DFT results

| compound | symmetry | method | result |
|---|---|---|---|
| tetragonal Al2 Pt1 V1 | P4/mmm | DFT (r2SCAN) | ω$_p$ 4.15 eV; root-mean-square Fermi velocity 4.97 ×10⁵ m/s; ρλ 14.9 ×10⁻¹⁶ Ω m²; minimum unscreened plasma frequency 3.56 eV; maximum plasma frequency 4.42 eV; product of bulk resistivity and mean free path (ρ$_{0λ}$) along the optimal axis 12.8 ×10⁻¹⁶ Ω m² |
| triclinic Am2 Cl8 Cs3 | P$\bar{1}$ | r2SCAN+rVV10 | ω$_p$ 0.29 eV; root-mean-square Fermi velocity 0.44 ×10⁵ m/s; ρλ 282 ×10⁻¹⁶ Ω m²; minimum unscreened plasma frequency 0.03 eV; maximum plasma frequency 0.49 eV; product of bulk resistivity and mean free path (ρ$_{0λ}$) along the optimal axis 95.7 ×10⁻¹⁶ Ω m² |
| orthorhombic Ga1 In5 Sr6 | Cmmm | DFT (r2SCAN) | ω$_p$ 5.19 eV; root-mean-square Fermi velocity 8.10 ×10⁵ m/s; ρλ 15.4 ×10⁻¹⁶ Ω m²; minimum unscreened plasma frequency 4.85 eV; maximum plasma frequency 5.36 eV; product of bulk resistivity and mean free path (ρ$_{0λ}$) along the optimal axis 14.4 ×10⁻¹⁶ Ω m² |
| Zr3NbN4 | R-3m | DFT (r2SCAN) | ω$_p$ 7.27 eV; root-mean-square Fermi velocity 8.19 ×10⁵ m/s; ρλ 8.05 ×10⁻¹⁶ Ω m²; minimum unscreened plasma frequency 6.48 eV; maximum plasma frequency 7.63 eV; product of bulk resistivity and mean free path (ρ$_{0λ}$) along the optimal axis 7.24 ×10⁻¹⁶ Ω m² |
| hexagonal Cu2 Ga2 Hf1 Y1 | P$\bar{6}$m2 | DFT (r2SCAN) | ω$_p$ 3.53 eV; root-mean-square Fermi velocity 4.61 ×10⁵ m/s; ρλ 20.9 ×10⁻¹⁶ Ω m²; minimum unscreened plasma frequency 2.66 eV; maximum plasma frequency 3.89 eV; product of bulk resistivity and mean free path (ρ$_{0λ}$) along the optimal axis 19.7 ×10⁻¹⁶ Ω m² |
| orthorhombic Al1 Ni5 Si2 | Pbam | DFT (r2SCAN) | ω$_p$ 3.88 eV; root-mean-square Fermi velocity 3.68 ×10⁵ m/s; ρλ 13.3 ×10⁻¹⁶ Ω m²; minimum unscreened plasma frequency 3.50 eV; maximum plasma frequency 4.55 eV; product of bulk resistivity and mean free path (ρ$_{0λ}$) along the optimal axis 11.0 ×10⁻¹⁶ Ω m² |
| rhombohedral Al3 Au4 Hf1 | R$\bar{3}$m | DFT (r2SCAN) | ω$_p$ 4.99 eV; root-mean-square Fermi velocity 7.65 ×10⁵ m/s; ρλ 17.1 ×10⁻¹⁶ Ω m²; minimum unscreened plasma frequency 4.49 eV; maximum plasma frequency 5.22 eV; product of bulk resistivity and mean free path (ρ$_{0λ}$) along the optimal axis 16.3 ×10⁻¹⁶ Ω m² |
| ZrNi5Al2 | I4/mmm | DFT (r2SCAN) | ω$_p$ 3.51 eV; root-mean-square Fermi velocity 4.28 ×10⁵ m/s; ρλ 18.2 ×10⁻¹⁶ Ω m²; minimum unscreened plasma frequency 2.64 eV; maximum plasma frequency 3.87 eV; product of bulk resistivity and mean free path (ρ$_{0λ}$) along the optimal axis 15.0 ×10⁻¹⁶ Ω m² |
| K3AgAu2Cl9 | P-3m1 | r2SCAN+rVV10 | ω$_p$ 2.65 eV; root-mean-square Fermi velocity 6.95 ×10⁵ m/s; ρλ 50.8 ×10⁻¹⁶ Ω m²; minimum unscreened plasma frequency 2.22 eV; maximum plasma frequency 2.84 eV; product of bulk resistivity and mean free path (ρ$_{0λ}$) along the optimal axis 45.3 ×10⁻¹⁶ Ω m² |
| Ni3Ir | P63/mmc | DFT (r2SCAN) | ω$_p$ 5.21 eV; root-mean-square Fermi velocity 2.99 ×10⁵ m/s; ρλ 7.38 ×10⁻¹⁶ Ω m²; minimum unscreened plasma frequency 5.03 eV; maximum plasma frequency 5.55 eV; product of bulk resistivity and mean free path (ρ$_{0λ}$) along the optimal axis 6.23 ×10⁻¹⁶ Ω m² |
| orthorhombic La1 Rh2 Y2 | Cmcm | DFT (r2SCAN) | ω$_p$ 3.07 eV; root-mean-square Fermi velocity 3.64 ×10⁵ m/s; ρλ 20.8 ×10⁻¹⁶ Ω m²; minimum unscreened plasma frequency 2.47 eV; maximum plasma frequency 3.62 eV; product of bulk resistivity and mean free path (ρ$_{0λ}$) along the optimal axis 15.8 ×10⁻¹⁶ Ω m² |
| HfMnFe4 | F-43m | DFT (r2SCAN) | ω$_p$ 3.35 eV; root-mean-square Fermi velocity 3.12 ×10⁵ m/s; ρλ 15.3 ×10⁻¹⁶ Ω m²; transport spin polarization 49 % |